Calculated properties

tetragonal ThSbTe (space group P4/nmm)
functional: r²SCAN, for the best-conducting or the mean polarisation
lowest plasmon energy (best-conducting or mean polarization): 15.94 eV

orthorhombic GaInLi (space group Cmcm)
functional: r²SCAN, for the best-conducting or the mean polarisation
lowest plasmon energy (best-conducting or mean polarization): 12.26 eV

orthorhombic In2PdSr (space group Cmcm)
functional: r²SCAN, for the best-conducting or the mean polarisation
lowest plasmon energy (best-conducting or mean polarization): 10.92 eV

triclinic Zr3Sc2S7 (space group P-1), wavelength: 633, thickness: 200
functional: PBEsol, for the best-conducting or the mean polarisation
remark: above a zero of ε1 at 1.86 eV that is too damped to count
lowest plasmon energy (best-conducting or mean polarization): 19.59 eV